Compound	Space group	System	Method	Remark	Result
Sr2CaSb2	Cmc21	-	DFT-LDA	-	calculated smallest direct gap 1.257 eV
Ag7Zn	Fm-3m	-	r²SCAN	-	unscreened plasma energy of free electrons 8.17 eV; plasmonic quality −ε1/ε2 at 633 nm 6.4; sunlight absorbed by an opaque piece 11 %; daylight through a 10 nm film 53 %; mean interband ε2 from 800 to 2500 nm 20
AlGaAs2 (100) [zincblende (110)]/orthorhombic perovskite BaTiO3 (010) heterointerface	-	-	r2SCAN+rVV10 with HSE06 band edges	-	valence offset (film less substrate) 3.41 eV; conduction offset (film less substrate) 1.64 eV
NdGa2 (0001)/body-centered cubic W (110) interface, fit 2	-	-	r2SCAN+rVV10	-	work of separation 3.75 J/m²; shortest distance across 2.56 Å; contact potential -0.485 eV
MgBi2	I4/mmm	-	r2SCAN+rVV10	-	states at the Fermi level 0.42 per eV per atom
CoZnPF	P4/nmm	-	r2SCAN+rVV10	the magnetic order is undecided	net magnetic moment 0.05 μB/atom
baddeleyite-type HfO2	-	pair made of C replacing O and C replacing O	HSE	C_O–C_O(+8) may not be converged; C_O–C_O(+6) may not be converged; the host may rearrange around C_O–C_O(+8); a level of C_O–C_O may be missing	transition level above valence band (+8/+6) 0.35 eV; transition level below conduction band (+8/+6) 5.34 eV
AgCu2PS4	I-42m	As replacing S, in the growth limit that most favours this defect	r2SCAN with HSE06 band edges	-	formation energy with Fermi level in mid gap 0.96 eV
Au3Ag2Sn2	C2/m	Mg substituting for Ag, 1 in 8	GGA-PBEsol	-	lattice constant a 11.08 Å; lattice constant b 3.820 Å; lattice constant c 6.676 Å; mean distance from the doped site to its 12 nearest neighbours 3.029 Å; change in volume per atom 1.563 %
Ce2Pt4BeSi3	P-4m2	-	r²SCAN	-	resistivity times mean free path along worst axis 58.7 ×10⁻¹⁶ Ω m²
GaGeAsSe	P3m1	-	r2SCAN+rVV10 and r2SCAN	-	strongest infrared line 211 cm-1; strongest infrared line's intensity 295 km/mol; total infrared intensity 423 km/mol; highest polar longitudinal frequency 318 cm-1
CsPt4SiTe2	P4/mmm	-	r²SCAN	-	volume 23.5 Å³/atom
Cs2Cd3I8	Cm	-	r2SCAN+rVV10	-	energy above hull 18 meV/atom; cohesive energy 2.36 eV/atom; density 4.59 g/cm³; formation energy with spin-orbit coupling -1.024 eV/atom
La4Cu4O4SeS3	P4mm	-	r2SCAN shifted to the HSE06 gap	-	refractive index at 589 nm (across c) 2.68; refractive index at 589 nm (along c) 2.53
In2TeSe2	I41md	Sn replacing In, in the growth limit that most favours this defect	r2SCAN+rVV10 with HSE06 band edges	further charges may be stable	formation energy with Fermi level in mid gap 0.62 eV
Ta15W	Pm-3m	-	r²SCAN	-	formation energy -0.01 eV/atom
Sr2MgMoN4	Pmmn	-	r²SCAN	-	mean Bader basin volume (Sr) 18.0 Å³; mean Bader basin volume (Mg) 5.7 Å³; mean Bader basin volume (Mo) 12.1 Å³; mean Bader basin volume (N) 18.8 Å³
Pt5InSi	P4/mmm	-	PBEsol with spin–orbit coupling	-	phonon-limited resistivity at 300 K 23.0 μΩ cm
Ca2Cu2Sn3	Cmcm	-	r²SCAN	-	permittivity at 633 nm (ε1) 7.3; permittivity at 633 nm (ε2) 22
Np3O7F	Cmmm	-	r2SCAN+U	-	energy above hull 58 meV/atom; density 8.30 g/cm³
Ti3Al (0001)/Ba2TiSi2O8 (100) interface	-	-	r2SCAN+rVV10	-	shortest distance across 2.03 Å; interface dipole 1.44 eV
WNi8	I4/mmm	-	r²SCAN	-	elastic constant (C11) 397 GPa; elastic constant (C12) 114 GPa; elastic constant (C13) 206 GPa; elastic constant (C33) 325 GPa; elastic constant (C44) 147 GPa; elastic constant (C66) 60.5 GPa
Bi3ScS6	P21/m	holes	r2SCAN with spin–orbit coupling	The undoped crystal's own electrons and holes change the coefficient by 10 μV/K or more up to 10¹⁹ per cm³ at 900 K, and the second set's often at heavier doping and lower temperature too. Those values hang on the gap, and on giving electrons and holes the same relaxation time. r2SCAN usually makes a gap too narrow. HSE06 gives these bands a gap of 1.07 eV	highest power factor over relaxation time (300 K) 4.1 ×10¹⁰ W/(m K² s); highest power factor over relaxation time (600 K) 8.2 ×10¹⁰ W/(m K² s); highest power factor over relaxation time (900 K) 13 ×10¹⁰ W/(m K² s)
Th5Ge4Se	Immm	(010) surface	r²SCAN	-	work function 3.38 eV